DFT results

## cadmium aluminum tin oxide (CdAl2SnO6) in P-3m1, #164, +1% biaxial strain parallel to (0001)
MACE-MPA-0+D3(BJ) (machine-learned potential) results
energy relative to the unstrained cell: 0.872 meV/atom
mean in-plane stress, positive in tension: 1.077 GPa

## magnesium zinc bromide (MgZn2Br6) in C2/c, #15
r2SCAN+rVV10 results
mean Bader charge (Mg): 1.71 e
mean Bader charge (Zn): 1.03 e
mean Bader charge (Br): -0.63 e